Calculated properties

HSE06 with spin-orbit coupling predicts that SrAgAs in P6$_{3}$/mmc has a SOC-included electronic gap at the HSE06 level of 0.32 eV and an E$_{inv}$ (HSE06, negative for inverted bands) of 0.32 eV.